Calculated properties

Crystal, Space group, Method, Remark, Result
Rb₂CoTe₂, "Ibam, no. 72", r2SCAN+rVV10, -, magnetic moment 0.00 μB/formula unit
perovskite ScVO₃, -, PBEsol, other calculations of this phase find no net moment, net magnetic moment 2.0 μB per formula unit
SrPtSi, "P2₁3, no. 198", r2SCAN+rVV10, -, magnetic moment 0.00 μB per formula unit
YBaCuRuO₅, "P4mm, no. 99", PBEsol, -, net moment 0.37 μB/formula unit
zinc-blende BePo, F-43m, HSE06, -, magnetic moment 0.00 μB per formula unit
ZnMn₂WN₄, "P-42m, no. 111", HSE06, -, net magnetic moment per formula unit 0.00 μB
ErCl2, P63/mmc, r2SCAN+D4, 4f moments left out, net magnetic moment 0.00 μB per formula unit
BaLa₂FeS₅, "I4/mcm, no. 140", PBE, -, net moment 0.00 μB per formula unit
Na₂FeRuS₆, "R-3, no. 148", TM, another spin order may be lower, total spin moment 2.52 μB/formula unit
B20 MnSi, "P2₁3, no. 198", SCAN, -, total magnetic moment per formula unit 2.0 μB
RbZr₂N₃, "I4/mmm, no. 139", r2SCANh, -, total magnetic moment 0.00 μB/formula unit
Zr2ZnH2, I4/mmm, r2SCAN, -, total spin moment 0.00 μB per formula unit
FeTiSnO6, P21/c, r2SCAN+U+rVV10, -, total spin moment 0.50 μB per formula unit
Ti2FePdBi2, I-42d, r2SCAN, -, magnetic moment 0.00 μB per formula unit
NaSrTaWO₆, "P4mm, no. 99", r2SCAN, -, magnetic moment per formula unit 0.00 μB
Mn₂Al₂Ge, "P4/nmm, no. 129", r2SCAN, -, magnetic moment 0.00 μB per formula unit
SrZn₂, "P6/mmm, no. 191", r2SCAN, -, net moment 0.00 μB/formula unit
Sr₂PdInO₆, "P2₁/c, no. 14", r2SCAN, -, total spin moment per formula unit 1.0 μB
SrMg₂F₆, "P-31m, no. 162", r2SCAN, -, net moment per formula unit 0.00 μB
Ag3Mn3VTe8, R-3m, HSE06, another spin order may be lower, net moment per formula unit 13.45 μB
CrOs₃Al₂, "Cmmm, no. 65", LDA, -, total magnetic moment per formula unit 0.00 μB
TaVFe4, F-43m, r2SCAN, -, magnetic moment 5.6 μB/formula unit
K₂HgSe₂, "Pbam, no. 55", r2SCAN+rVV10, -, total magnetic moment 0.00 μB/formula unit
AgSn2SbTe4, P4/mmm, r2SCAN+rVV10, -, net magnetic moment per formula unit 0.00 μB
Mn₂CrTe₃, "Ibam, no. 72", r2SCAN, -, magnetic moment 0.00 μB/formula unit
BiVO₄, "Cm, no. 8", PBE, -, magnetic moment 0.00 μB per formula unit
BN, "P6₃/mmc, no. 194", r2SCAN, -, magnetic moment 0.00 μB/formula unit
SrOs₂Si₂, "I4/mmm, no. 139", PBE, -, total spin moment per formula unit 0.00 μB
RbCdAlF₆, "F-43m, no. 216", r2SCAN, -, magnetic moment 0.00 μB/formula unit
Cu₃TaSe₂S₂, "Cmm2, no. 35", PBE, -, magnetic moment 0.00 μB/formula unit
Tl₃AgMn₂Cl₉, "P-3m1, no. 164", r2SCAN+U+rVV10, -, total magnetic moment 9.0 μB/formula unit
G-phase Zr₆Ni₁₆Ge₇, -, r2SCAN, -, magnetic moment per formula unit 0.00 μB